Calculated properties

When YRh4B (#191) is calculated with DFT (r2SCAN), the imaginary part of the interband dielectric function at 0.5 eV is 79, the imaginary part of the interband dielectric function at 0.75 eV is 56, the imaginary part of the interband dielectric function at 1 eV is 37, the imaginary part of the interband dielectric function at 1.25 eV is 29, the imaginary part of the interband dielectric function at 1.5 eV is 33 and the imaginary part of the interband dielectric function at 2 eV is 23.

We ran DFT (r2SCAN) on YPd2Au (#123) and found that its imaginary part of the interband dielectric function at 0.5 eV is 9.3, its imaginary part of the interband dielectric function at 0.75 eV is 20, its imaginary part of the interband dielectric function at 1 eV is 29, its imaginary part of the interband dielectric function at 1.25 eV is 34, its imaginary part of the interband dielectric function at 1.5 eV is 35 and its imaginary part of the interband dielectric function at 2 eV is 22.

When Ce2Zn5Sn (Cmcm) is calculated with DFT (r2SCAN), the imaginary part of the interband dielectric function at 0.5 eV is 60, the imaginary part of the interband dielectric function at 0.75 eV is 41, the imaginary part of the interband dielectric function at 1 eV is 31, the imaginary part of the interband dielectric function at 1.25 eV is 27, the imaginary part of the interband dielectric function at 1.5 eV is 28 and the imaginary part of the interband dielectric function at 2 eV is 19.

We ran DFT (r2SCAN) on SrPd2Al (#194) and found that its imaginary part of the interband dielectric function at 0.5 eV is 49, its imaginary part of the interband dielectric function at 0.75 eV is 18, its imaginary part of the interband dielectric function at 1 eV is 16, its imaginary part of the interband dielectric function at 1.25 eV is 7.6, its imaginary part of the interband dielectric function at 1.5 eV is 4.9 and its imaginary part of the interband dielectric function at 2 eV is 4.4.

When TiNb2Rh (P4mm) is calculated with DFT (r2SCAN), the imaginary part of the interband dielectric function at 3 eV is 20 and the imaginary part of the interband dielectric function at 5 eV is 12.

When La2RhGe (#38) is calculated with DFT (r2SCAN), the imaginary part of the interband dielectric function at 0.5 eV is 41, the imaginary part of the interband dielectric function at 0.75 eV is 45, the imaginary part of the interband dielectric function at 1 eV is 31, the imaginary part of the interband dielectric function at 1.25 eV is 28, the imaginary part of the interband dielectric function at 1.5 eV is 22 and the imaginary part of the interband dielectric function at 2 eV is 19.

We ran DFT (r2SCAN) on MnRh4Al3 (I4/mmm) and found that its imaginary part of the interband dielectric function at 0.5 eV is 19, its imaginary part of the interband dielectric function at 0.75 eV is 25, its imaginary part of the interband dielectric function at 1 eV is 26, its imaginary part of the interband dielectric function at 1.25 eV is 25, its imaginary part of the interband dielectric function at 1.5 eV is 22 and its imaginary part of the interband dielectric function at 2 eV is 17.

When Au4In2SnSb (#69) is calculated with DFT (r2SCAN), the imaginary part of the interband dielectric function at 3 eV is 5.8 and the imaginary part of the interband dielectric function at 5 eV is 3.3.

When CaLaPt (#38) is calculated with DFT (r2SCAN), the imaginary part of the interband dielectric function at 0.5 eV is 30, the imaginary part of the interband dielectric function at 0.75 eV is 34, the imaginary part of the interband dielectric function at 1 eV is 28, the imaginary part of the interband dielectric function at 1.25 eV is 20, the imaginary part of the interband dielectric function at 1.5 eV is 16 and the imaginary part of the interband dielectric function at 2 eV is 11.

When KAg2Sb2 (#12) is calculated with r2SCAN+rVV10, the imaginary part of the interband dielectric function at 3 eV is 7.6 and the imaginary part of the interband dielectric function at 5 eV is 7.2.

When Mg3IrGa (#59) is calculated with DFT (r2SCAN), the imaginary part of the interband dielectric function at 0.5 eV is 41, the imaginary part of the interband dielectric function at 0.75 eV is 22, the imaginary part of the interband dielectric function at 1 eV is 12, the imaginary part of the interband dielectric function at 1.25 eV is 13, the imaginary part of the interband dielectric function at 1.5 eV is 18 and the imaginary part of the interband dielectric function at 2 eV is 18.

When ZrTa2Ir2Ga2 (R-3m) is calculated with DFT (r2SCAN), the imaginary part of the interband dielectric function at 0.5 eV is 36, the imaginary part of the interband dielectric function at 0.75 eV is 42, the imaginary part of the interband dielectric function at 1 eV is 24, the imaginary part of the interband dielectric function at 1.25 eV is 32, the imaginary part of the interband dielectric function at 1.5 eV is 22 and the imaginary part of the interband dielectric function at 2 eV is 16.

We ran DFT (r2SCAN) on TiRhPt (#194) and found that its imaginary part of the interband dielectric function at 0.5 eV is 61, its imaginary part of the interband dielectric function at 0.75 eV is 33, its imaginary part of the interband dielectric function at 1 eV is 26, its imaginary part of the interband dielectric function at 1.25 eV is 20, its imaginary part of the interband dielectric function at 1.5 eV is 27 and its imaginary part of the interband dielectric function at 2 eV is 35.

When Mg2Ag6Zn (#136) is calculated with DFT (r2SCAN), the imaginary part of the interband dielectric function at 0.5 eV is 230, the imaginary part of the interband dielectric function at 0.75 eV is 83, the imaginary part of the interband dielectric function at 1 eV is 28, the imaginary part of the interband dielectric function at 1.25 eV is 12, the imaginary part of the interband dielectric function at 1.5 eV is 6.6 and the imaginary part of the interband dielectric function at 2 eV is 3.1.

When ScMg2Sb (P4/mmm) is calculated with DFT (r2SCAN), the imaginary part of the interband dielectric function at 0.5 eV is 85, the imaginary part of the interband dielectric function at 0.75 eV is 29, the imaginary part of the interband dielectric function at 1 eV is 20, the imaginary part of the interband dielectric function at 1.25 eV is 15, the imaginary part of the interband dielectric function at 1.5 eV is 11 and the imaginary part of the interband dielectric function at 2 eV is 13.

When Mg4Bi3 (#220) is calculated with r2SCAN+rVV10, the imaginary part of the interband dielectric function at 0.5 eV is 36, the imaginary part of the interband dielectric function at 0.75 eV is 21, the imaginary part of the interband dielectric function at 1 eV is 20, the imaginary part of the interband dielectric function at 1.25 eV is 14, the imaginary part of the interband dielectric function at 1.5 eV is 20 and the imaginary part of the interband dielectric function at 2 eV is 25.